First-principles data

According to r²SCAN, CaPdSn intermetallic in P-62m, #189 has a bare plasma frequency ωpl of 4.01 eV, a Fermi velocity vF (rms) of 5.83 ×10⁵ m/s, a ρ0 × λ of 19.8 ×10⁻¹⁶ Ω m², a minimum plasma energy ħω_p of 3.66 eV, a largest intraband plasma frequency of 4.17 eV and a resistivity–mean free path product along the best axis of 18.9 ×10⁻¹⁶ Ω m².

According to r²SCAN, Ba3Sr3Ag2In intermetallic in P-62m, #189 has a bare plasma frequency ωpl of 1.71 eV, a Fermi velocity vF (rms) of 2.20 ×10⁵ m/s, a ρ0 × λ of 40.1 ×10⁻¹⁶ Ω m², a minimum plasma energy ħω_p of 1.67 eV, a largest intraband plasma frequency of 1.79 eV and a resistivity–mean free path product along the best axis of 37.2 ×10⁻¹⁶ Ω m².

At the r²SCAN level, BaY(BO3)2 in C2/c, #15 shows a bare plasma frequency ωpl of 0.93 eV, a Fermi velocity vF (rms) of 1.30 ×10⁵ m/s, a ρ0 × λ of 81.5 ×10⁻¹⁶ Ω m², a minimum plasma energy ħω_p of 0.44 eV, a largest intraband plasma frequency of 1.24 eV and a resistivity–mean free path product along the best axis of 50.3 ×10⁻¹⁶ Ω m².

According to r²SCAN, Ca4Ir2Zn3 intermetallic in C2/m, #12 has a bare plasma frequency ωpl of 3.23 eV, a Fermi velocity vF (rms) of 4.52 ×10⁵ m/s, a ρ0 × λ of 22.6 ×10⁻¹⁶ Ω m², a minimum plasma energy ħω_p of 2.58 eV, a largest intraband plasma frequency of 3.76 eV and a resistivity–mean free path product along the best axis of 17.8 ×10⁻¹⁶ Ω m².

At the r²SCAN level, Li4TaO5 in I4/m shows a bare plasma frequency ωpl of 0.95 eV, a Fermi velocity vF (rms) of 1.45 ×10⁵ m/s, a ρ0 × λ of 87.2 ×10⁻¹⁶ Ω m², a minimum plasma energy ħω_p of 0.61 eV, a largest intraband plasma frequency of 1.08 eV and a resistivity–mean free path product along the best axis of 71.2 ×10⁻¹⁶ Ω m².

According to r²SCAN, TaNbC (tantalum niobium carbide) in P3m1, #156 has a bare plasma frequency ωpl of 3.37 eV, a Fermi velocity vF (rms) of 5.20 ×10⁵ m/s, a ρ0 × λ of 24.4 ×10⁻¹⁶ Ω m², a minimum plasma energy ħω_p of 3.27 eV, a largest intraband plasma frequency of 3.57 eV and a resistivity–mean free path product along the best axis of 22.0 ×10⁻¹⁶ Ω m².

At the r²SCAN level, CoNiCu intermetallic in P4/nmm, #129 shows a bare plasma frequency ωpl of 6.61 eV, a Fermi velocity vF (rms) of 5.35 ×10⁵ m/s, a ρ0 × λ of 7.53 ×10⁻¹⁶ Ω m², a minimum plasma energy ħω_p of 6.47 eV, a largest intraband plasma frequency of 6.68 eV and a resistivity–mean free path product along the best axis of 6.84 ×10⁻¹⁶ Ω m².

At the r²SCAN level, Sc4PtGeO in Cmcm, #63 shows a bare plasma frequency ωpl of 1.31 eV, a Fermi velocity vF (rms) of 2.07 ×10⁵ m/s, a ρ0 × λ of 67.9 ×10⁻¹⁶ Ω m², a minimum plasma energy ħω_p of 0.76 eV, a largest intraband plasma frequency of 1.54 eV and a resistivity–mean free path product along the best axis of 51.1 ×10⁻¹⁶ Ω m².

According to r²SCAN, Tc3NiP4 (technetium nickel phosphide) in Pm, #6 has a bare plasma frequency ωpl of 2.29 eV, a Fermi velocity vF (rms) of 3.38 ×10⁵ m/s, a ρ0 × λ of 34.0 ×10⁻¹⁶ Ω m², a minimum plasma energy ħω_p of 1.52 eV, a largest intraband plasma frequency of 2.67 eV and a resistivity–mean free path product along the best axis of 27.1 ×10⁻¹⁶ Ω m².

According to r2SCAN+rVV10, CsSnI4 in Cmcm has a bare plasma frequency ωpl of 1.61 eV, a Fermi velocity vF (rms) of 4.20 ×10⁵ m/s, a ρ0 × λ of 89.2 ×10⁻¹⁶ Ω m², a minimum plasma energy ħω_p of 0.40 eV, a largest intraband plasma frequency of 2.24 eV and a resistivity–mean free path product along the best axis of 44.7 ×10⁻¹⁶ Ω m².

According to r²SCAN, RhIr3Ge4 in Pm has a bare plasma frequency ωpl of 4.76 eV, a Fermi velocity vF (rms) of 5.23 ×10⁵ m/s, a ρ0 × λ of 12.1 ×10⁻¹⁶ Ω m², a minimum plasma energy ħω_p of 3.17 eV, a largest intraband plasma frequency of 6.26 eV and a resistivity–mean free path product along the best axis of 7.68 ×10⁻¹⁶ Ω m².

At the r²SCAN level, La2PdPt4Zn3 intermetallic in P-4m2, #115 shows a bare plasma frequency ωpl of 3.42 eV, a Fermi velocity vF (rms) of 4.55 ×10⁵ m/s, a ρ0 × λ of 21.7 ×10⁻¹⁶ Ω m², a minimum plasma energy ħω_p of 3.08 eV, a largest intraband plasma frequency of 3.57 eV and a resistivity–mean free path product along the best axis of 20.6 ×10⁻¹⁶ Ω m².